First-principles data

Calculations on cubic Fr2 I6 In1 Y1 in Fm-3m, cubic with r2SCAN+rVV10 yield a 4d orbital population per Y atom (occupied states) of 1.8, a 5s orbital population per In atom (occupied states) of 1.9, a normalized first moment of the occupied In 5s projected density of states about the VBM of -2.72 eV, a 5p orbital population per In atom (occupied states) of 1.1, a 5p orbital population per I atom (occupied states) of 5.4 and a normalized first moment of the occupied I 5p projected density of states about the VBM of -2.23 eV.
Calculations on orthorhombic Gd1 H1 Ni2 Si1 in Cmcm, orthorhombic with r2SCAN yield a 3p orbital population per Si atom (occupied states) of 3.1, an occupied Si 3p band center relative to the Fermi level of -3.71 eV, a 1s orbital population per H atom (occupied states) of 1.2 and an occupied H 1s band center relative to the Fermi level of -6.26 eV.
Calculations on monoclinic In1 Sn4 Sr2 in P2_1/m, monoclinic with r2SCAN yield a 5s orbital population per In atom (occupied states) of 1.3, an occupied In 5s band center relative to the Fermi level of -5.38 eV, a 5p orbital population per In atom (occupied states) of 2.2, an occupied In 5p band center relative to the Fermi level of -3.06 eV, a 5s orbital population per Sn atom (occupied states) of 1.6 and an occupied Sn 5s band center relative to the Fermi level of -7.12 eV.
With r2SCAN, we obtain for Sc2FeGeC in P4/mmm a 4p orbital population per Ge atom (occupied states) of 3.3, an occupied Ge 4p band center relative to the Fermi level of -2.65 eV, a 2p orbital population per C atom (occupied states) of 3.6 and an occupied C 2p band center relative to the Fermi level of -3.61 eV.
Calculations on orthorhombic Cu5 Ge1 Ni6 in Immm, orthorhombic with r2SCAN yield a 4p orbital population per Ge atom (occupied states) of 3.2 and an occupied Ge 4p band center relative to the Fermi level of -4.82 eV.
Calculations on monoclinic Li1 O6 Pt1 Sr2 in P2_1/c, monoclinic with r2SCAN yield a 5d orbital population per Pt atom (occupied states) of 6.8, an occupied Pt 5d band center relative to the Fermi level of -5.99 eV, a 2p orbital population per O atom (occupied states) of 5.0 and an occupied O 2p band center relative to the Fermi level of -2.13 eV.
Calculations on hexagonal Co1 Ga1 Zr1 in P-62m, hexagonal with r2SCAN yield a 4d orbital population per Zr atom (occupied states) of 3.1, an occupied Zr 4d band center relative to the Fermi level of -2.23 eV, a 3d orbital population per Co atom (occupied states) of 7.9, an occupied Co 3d band center relative to the Fermi level of -1.87 eV, a 4s orbital population per Ga atom (occupied states) of 1.1 and an occupied Ga 4s band center relative to the Fermi level of -6.85 eV.
With r2SCAN, we obtain for La5Au4Zn in P4/mmm a 5d orbital population per La atom (occupied states) of 2.3, an occupied La 5d band center relative to the Fermi level of -2.19 eV, a 4f orbital population per La atom (occupied states) of 0.2, an occupied La 4f band center relative to the Fermi level of -1.83 eV, a 5d orbital population per Au atom (occupied states) of 9.6 and an occupied Au 5d band center relative to the Fermi level of -4.84 eV.
With r2SCAN+rVV10, we obtain for In4As3Se in I-42m a 5s orbital population per In atom (occupied states) of 1.1, an occupied In 5s band center relative to the Fermi level of -6.91 eV, a 5p orbital population per In atom (occupied states) of 1.6, a 4s orbital population per As atom (occupied states) of 1.5, an occupied As 4s band center relative to the Fermi level of -12.01 eV and a 4p orbital population per As atom (occupied states) of 3.7.
With r2SCAN, we obtain for tetragonal Bi1 Cu2 O4 in I4_1/a, tetragonal a 6s orbital population per Bi atom (occupied states) of 1.8, a normalized first moment of the occupied Bi 6s projected density of states about the VBM of -8.84 eV, a 6p orbital population per Bi atom (occupied states) of 1.3, a normalized first moment of the occupied Bi 6p projected density of states about the VBM of -4.42 eV, a 3d orbital population per Cu atom (occupied states) of 9.1 and a normalized first moment of the occupied Cu 3d projected density of states about the VBM of -3.26 eV.
Calculations on orthorhombic Au1 Te2 Y1 in Ima2, orthorhombic with r2SCAN+rVV10 yield a 4d orbital population per Y atom (occupied states) of 2.0, a 5d orbital population per Au atom (occupied states) of 9.7, a normalized first moment of the occupied Au 5d projected density of states about the VBM of -4.14 eV, a 5s orbital population per Te atom (occupied states) of 1.8, a normalized first moment of the occupied Te 5s projected density of states about the VBM of -11.05 eV and a 5p orbital population per Te atom (occupied states) of 4.5.
Calculations on Ti4Pt2In5 in P2/m with r2SCAN yield a 3d orbital population per Ti atom (occupied states) of 2.9, an occupied Ti 3d band center relative to the Fermi level of -1.92 eV, a 5d orbital population per Pt atom (occupied states) of 8.9, an occupied Pt 5d band center relative to the Fermi level of -4.27 eV, a 5s orbital population per In atom (occupied states) of 1.1 and an occupied In 5s band center relative to the Fermi level of -6.13 eV.